{"compound": "Co2NiGa3(10-12) slab", "space_group": "P-3m1", "method": "r²SCAN", "surface energy [J/m²]": 1.49}
{"compound": "La2AgP2O", "space_group": "C2/m", "system": "at 600 K", "method": "r²SCAN", "cubic forces at classical thermal displacements percent of harmonic": 25, "four phonon percent of heat carrying phonons scattering": 13, "tunnelling percent of conductivity": 15}
{"compound": "AuGa(110) slab", "space_group": "Pnma", "system": "6.2 Å film", "method": "DFT-LDA", "remark": "doubtful: it includes the strain energy of another functional's geometry", "surface energy [J/m²]": 1.14}
{"compound": "Ta3Ru4", "space_group": "Pnma", "method": "r²SCAN", "mean Bader basin volume (Ta) [Å³]": 12.9, "mean Bader basin volume (Ru) [Å³]": 17.5}